[DFT-PBE] InGa5Al2As8 in Cm, monoclinic: unit cell volume (32 atoms) = 780.8 Å³, volume per atom = 24.40 Å³
[PBE+D3(BJ)] SnWS2Se2 in P-6m2, hexagonal: unit cell volume (6 atoms) = 124.5 Å³, volume per atom = 20.75 Å³
[SevenNet-l3i5 (machine-learned potential)] Mn2HfTiO6 in R3, rhombohedral: unit cell volume (hexagonal axes) = 355.2 Å³, number of formula units Z = 3, volume per atom = 11.84 Å³
[DFT (r2SCAN)] BaPdZn11 in C2/m, monoclinic: unit cell volume (Z = 2) = 434.7 Å³
[r2SCAN+U+rVV10] copper(II) hexafluorotitanate in P-1, triclinic: unit cell volume = 96.08 Å³, number of atoms in the cell = 8
[r2SCAN+rVV10] Cs2GeSe4 in C2/m, monoclinic: unit cell volume = 997.6 Å³, number of formula units Z = 4
[r2SCAN+rVV10] SnIrS4 in C2/m, monoclinic: unit cell volume (24 atoms) = 548.9 Å³, volume per atom = 22.87 Å³
[CHGNet 0.3.0 (machine-learned potential)] cubic monostrontium ruthenate in Pm-3m, cubic: unit cell volume = 63.23 Å³, number of atoms in the cell = 5